| crystal | symmetry | theory | result |
|---|---|---|---|
| ilmenite-type calcium tin oxide | - | r2SCAN+rVV10 | unit cell volume (hexagonal axes) 397.5 Å³; number of atoms in the cell 30; volume per atom 13.25 Å³ |
| permingeatite (Cu3SbSe4) | - | DFT (r2SCAN) | unit cell volume 362.2 Å³; number of formula units Z 2 |
| BrI2La | P21/m, No. 11 | hybrid DFT (HSE06) | unit cell volume 296.6 Å³; number of atoms in the cell 8; volume per atom 37.08 Å³ |
| HfMgO6Y2 | R-3, No. 148 | PET-OMAD-S+D3(BJ) (machine-learned potential) | unit cell volume (hexagonal axes) 362.5 Å³; number of formula units Z 3; volume per atom 12.08 Å³ |
| K2Li4AsP | Pmm2 | DFT (r2SCAN) | unit cell volume (8 atoms) 179.8 Å³; volume per atom 22.47 Å³ |
| CoFe2Ni | Pmm2, No. 25 | DFT-PBEsol | unit cell volume (Z = 1) 43.69 Å³ |
| Ba3O8SrZr2 | Amm2, No. 38 | DFT-PBE | unit cell volume 481.7 Å³; number of formula units Z 2 |
| ScF3 (scandium trifluoride) | Pnma, No. 62 | DFT (r2SCAN) | unit cell volume (16 atoms) 170.1 Å³ |
| La23CmCu24Bi32 | I-4, No. 82 | r2SCAN+rVV10 | unit cell volume (160 atoms) 4019 Å³ |
| CaLa | P-3m1, No. 164 | DFT (r2SCAN) | unit cell volume (Z = 2) 164.6 Å³ |
| GaAl2Te3 | C2/m | MACE-MPA-0+D3(BJ) (machine-learned potential) | unit cell volume (Z = 4) 735.0 Å³ |
| BeHgS2 | R3m, No. 160 | PBEsol+D3(BJ) | unit cell volume (hexagonal axes, Z = 3) 225.0 Å³ |
| Hg5Se2Te3 | R3m, No. 160 | SevenNet-l3i5 (machine-learned potential) | unit cell volume (hexagonal axes, 30 atoms) 1034 Å³; volume per atom 34.46 Å³ |
| AsCTi4 | I-4m2, No. 119 | DFT-PBE | unit cell volume (Z = 2) 201.4 Å³; volume per atom 16.78 Å³ |
| Ba2GeIn3 | Cm, No. 8 | DFT (r2SCAN) | unit cell volume (12 atoms) 380.2 Å³ |
| La12Ga9Ge11 | Amm2 | DFT (r2SCAN) | unit cell volume (64 atoms) 1548 Å³ |